First-principles data

| formula | space group | functional | remark | E_f [eV per atom] |
|---|---|---|---|---|
| BiInSb2Te6 | R3m | r2SCAN+D4 | doubtful: it includes the strain energy of another functional's geometry | -0.2 |